Computed values

DyRuAsO (#129) | PBEsol+DMFT | Sommerfeld constant 2.620 mJ/(mol K²)
Pd14PtTe (#38) | DFT (r2SCAN) | energy above the convex hull 46 meV/atom | crystal binding energy relative to isolated atoms 4.12 eV per atom | Fermi-level density of states 1.32 per eV per atom | γ_band 49.6 mJ/(mol K²) | volumetric mass density 12.25 g/cm³ | formation energy E_f calculated with spin–orbit coupling (SOC) -0.038 eV per atom
Pd5B (#14) | DFT (r2SCAN) | energy above the convex hull 0.0 meV/atom | crystal binding energy relative to isolated atoms 4.68 eV per atom | Fermi-level density of states 0.31 per eV per atom | γ_band 4.38 mJ/(mol K²) | volumetric mass density 10.86 g/cm³
Cs2Li3GaO4 (Ibam) | DFT (r2SCAN) | vib. entropy (50 K) 32 J/(mol K) | vib. entropy (100 K) 80 J/(mol K) | vib. entropy (200 K) 168 J/(mol K) | vib. entropy (298 K) 241 J/(mol K) | vib. entropy (600 K) 395 J/(mol K) | vib. entropy (1000 K) 517 J/(mol K)
Sr2Ni2In3 (#12) | DFT (r2SCAN) | energy above the convex hull 96 meV/atom | crystal binding energy relative to isolated atoms 3.20 eV per atom | Fermi-level density of states 0.47 per eV per atom | γ_band 7.70 mJ/(mol K²) | volumetric mass density 6.39 g/cm³
HfPtAl (#189) | DFT (r2SCAN) | energy above the convex hull 9 meV/atom | crystal binding energy relative to isolated atoms 6.32 eV per atom | Fermi-level density of states 0.65 per eV per atom | γ_band 4.62 mJ/(mol K²) | volumetric mass density 12.75 g/cm³ | formation energy E_f calculated with spin–orbit coupling (SOC) -1.118 eV per atom
PdNi2Al (P4/mmm) | PBEsol+DMFT | Sommerfeld constant 22.228 mJ/(mol K²)
In2SiO5 (#15) | PET-MAD, harmonic, on a structure that the potential relaxed and DFT didn't | edge ratio ν_high/ν_low of the lowest-lying vibrational band gap predicted by an ML potential (1 for a gapless spectrum) 1.01 | MLIP zero-point energy E_ZPE 76.5 meV/atom | S_vib (298 K, MLIP) 148.0 J/(mol K)
Mg6Ag2Al (#71) | DFT (r2SCAN) | energy above the convex hull 53 meV/atom | crystal binding energy relative to isolated atoms 2.25 eV per atom | Fermi-level density of states 0.32 per eV per atom | γ_band 6.84 mJ/(mol K²) | volumetric mass density 3.47 g/cm³
Cu2Ag2Au3 (#65) | DFT (r2SCAN) | energy above the convex hull 40 meV/atom | crystal binding energy relative to isolated atoms 3.42 eV per atom | Fermi-level density of states 0.27 per eV per atom | γ_band 4.41 mJ/(mol K²) | volumetric mass density 13.84 g/cm³ | formation energy E_f calculated with spin–orbit coupling (SOC) -0.034 eV per atom
TaRh (#129) | DFT (PBEsol) | lowest optical-branch frequency at the BZ center (negative for an imaginary mode) 120.4 cm-1 | average linear CTE at 300 K 6.982 ppm/K | mode-averaged Grüneisen parameter at T = 300 K 1.919 | heat capacity at 300 K under constant pressure 49.72 J/(mol K) | S(298.15 K) 76.44 J/(mol K)
Ca2Pd5Ga5 (#47) | DFT (r2SCAN) | energy above the convex hull 55 meV/atom | crystal binding energy relative to isolated atoms 3.95 eV per atom | Fermi-level density of states 0.37 per eV per atom | γ_band 10.4 mJ/(mol K²) | volumetric mass density 7.49 g/cm³